First-principles data

Q: What does DFT-r2SCAN give for Sr2CaSbO6 (P2_1/c, no. 14)?
A: The volume per atom is 14.3 A^3/atom.